Calculated properties

According to Boltzmann equation in r2SCAN+rVV10, chalcopyrite CuBSe2 (space group I-42d) (temperature: 300) has a mean lattice thermal conductivity in r2SCAN with dispersion forces at 300 K of 8 W/(m K), a lattice thermal conductivity in its worst direction at 300 K by the Boltzmann equation in r2SCAN of 7.72 W/(m K), a ratio of the best direction's lattice thermal conductivity to the worst's at 300 K by the Boltzmann equation in r2SCAN of 1.10, a mean width of the phonons, as a share of their frequency, at 300 K by the Boltzmann equation in r2SCAN of 1.21 % and a share of the lattice thermal conductivity that is tunnelling between modes at 300 K by the Boltzmann equation in r2SCAN of 2.41 %.
At the DFT-r2SCAN level, K₃Sr₂OsO₆ (space group C2/m) shows a mean electron mass of 7.60 electron masses.
According to DFT-r2SCAN, Li₃CuFe₂O₆ (space group C2/m) has a volume of 8.9 Å³ per atom.
According to DFT-r2SCAN, CsBrF₆ (space group R3̄) has a shear modulus of 6.1 GPa, a Young's modulus of 16.0 GPa, a Poisson ratio of 0.31, a density of 3.78 g/cm³, a hydrostatic bulk modulus of 13.9 GPa and a universal anisotropy index of 3.5.